DFT results

Q: What does HSE06 + SOC give for n-type carriers in SnGeO₃ (P2₁/c)?
A: The absolute Seebeck coefficient S(T = 600 K) at doping level N = 1e+18 cm⁻³ is -519 μV/K, the absolute Seebeck coefficient S(T = 600 K) at doping level N = 1e+19 cm⁻³ is -323 μV/K, the absolute Seebeck coefficient S(T = 600 K) at doping level N = 1e+20 cm⁻³ is -144 μV/K and the absolute Seebeck coefficient S(T = 600 K) at doping level N = 1e+21 cm⁻³ is -47 μV/K.

Q: What does r2SCAN + SOC give for n-type carriers in Ag₂SnGeS₄ (Pmn2₁)?
A: The absolute Seebeck coefficient S(T = 600 K) at doping level N = 1e+18 cm⁻³ is -716 μV/K, the absolute Seebeck coefficient S(T = 600 K) at doping level N = 1e+19 cm⁻³ is -518 μV/K, the absolute Seebeck coefficient S(T = 600 K) at doping level N = 1e+20 cm⁻³ is -323 μV/K and the absolute Seebeck coefficient S(T = 600 K) at doping level N = 1e+21 cm⁻³ is -144 μV/K.